Calculated properties

At the r²SCAN level, Ag4HgGe2S7 [Cc, monoclinic] shows an electrons per atom (filled shells, Ag 4d) of 9.8, a band centre from the valence band top (filled shells, Ag 4d) of -2.98 eV, an electrons per atom (filled shells, Hg 5d) of 9.9, a band centre from the valence band top (filled shells, Hg 5d) of -6.79 eV, an electrons per atom (filled shells, Ge 4s) of 1.2 and a band centre from the valence band top (filled shells, Ge 4s) of -10.52 eV.
According to HSE06 with spin–orbit coupling, electrons in marcasite-type FeP2 [Pnnm] has a Seebeck coefficient at 600 K (doping 1e+18 per cm³) of -667 μV/K, a Seebeck coefficient at 600 K (doping 1e+19 per cm³) of -469 μV/K, a Seebeck coefficient at 600 K (doping 1e+20 per cm³) of -275 μV/K and a Seebeck coefficient at 600 K (doping 1e+21 per cm³) of -114 μV/K.